hybrid DFT (HSE06) predicts that MgBaSeS in Pmm2, no. 25 has a volume of the conventional unit cell of 217.0 Å³, a number of atoms in the cell of 8 and a volume per atom of 27.13 Å³. DFT (r2SCAN) predicts that MgCdY2As2O2 in P-4m2, no. 115 has a volume of the conventional unit cell of 149.1 Å³, a number of formula units Z of 1 and a volume per atom of 18.64 Å³. PET-OMat-S (machine-learned potential) gives TiSi2-type TiGe2 a volume of the conventional unit cell of 388.6 Å³, a number of atoms in the cell of 24 and a volume per atom of 16.19 Å³. DFT (PBEsol) predicts that TaSiC2 in P3m1, no. 156 has a volume of the conventional unit cell of 96.71 Å³ and a number of atoms in the cell of 8. BLYP+D3 predicts that ZnPbCs2Br6 in Pmm2, no. 25 has a volume of the conventional unit cell (10 atoms) of 384.3 Å³. r2SCAN+rVV10 predicts that Sc3S2 in R-3m, no. 166 has a volume of the conventional unit cell (hexagonal axes, 15 atoms) of 290.6 Å³. optB86b-vdW gives GaBr in Cmcm, no. 63 a volume of the conventional unit cell (8 atoms) of 217.4 Å³. hybrid DFT (HSE06) gives Sr2InTaO6 in Fm-3m a volume of the conventional unit cell (Z = 4) of 544.4 Å³ and a volume per atom of 13.61 Å³. r2SCAN+U gives VCu3O6 in Cmc2_1, no. 36 a volume of the conventional unit cell (Z = 4) of 501.6 Å³. DFT (r2SCAN) gives MoZn2 in Fd-3m a volume of the conventional unit cell (Z = 8) of 328.3 Å³. r2SCAN+rVV10 gives La2PBr2 in P-3m1, no. 164 a volume of the conventional unit cell (5 atoms) of 157.3 Å³ and a volume per atom of 31.47 Å³. DFT (r2SCAN) gives NiK2P2 in Cmcm, no. 63 a volume of the conventional unit cell (20 atoms) of 488.0 Å³.